{"compound": "AgCuAl", "space_group": "P3m1", "method": "DFT (PBEsol)", "cell volume V (Z = 1) [Å³]": 43.61}